First-principles data

| Formula | Symmetry | Functional | Result |
|---|---|---|---|
| Au6Sn2Bi | C2/c | PBEsol | cell volume 768.6 Å³; number of atoms in the cell 36 |
| CoSn | No. 11 | HSE06 | volume of the unit cell 61.67 Å³; number of formula units Z 2 |
| Ba2Fe2Zn2As3P | No. 99 | r²SCAN | cell volume 216.8 Å³; number of atoms in the cell 10 |
| LaLuAl2O6 | Imm2 | r2SCAN+rVV10 | unit cell volume (20 atoms) 207.7 Å³ |
| Fe2CoPd | No. 123 | EAM (force field) | unit cell volume (Z = 1) 49.49 Å³ |
| LiMnBi | No. 129 | r²SCAN | conventional cell volume 134.3 Å³; number of formula units Z 2 |
| BiPoI | R-3m | r2SCAN+rVV10 | conventional cell volume (hexagonal axes) 717.5 Å³; number of formula units Z 6 |
| Sb2STeSe | No. 10 | LDA | cell volume 266.8 Å³; number of formula units Z 2 |